First-principles data

- TiO₂(110) (P4₂/mnm)/4H SiC(101̄0) heterostructure: r²SCAN+rVV10 with HSE06 band edges valence band offset of TiO₂ with respect to SiC -1.33 eV, conduction band offset of TiO₂ with respect to SiC -1.10 eV
- BaS(100)/GdVO₄(110) heterostructure: r²SCAN+rVV10 with HSE06 band edges (remark: 4f levels left out) valence band offset of BaS with respect to GdVO₄ 3.12 eV, conduction band offset of BaS with respect to GdVO₄ 1.72 eV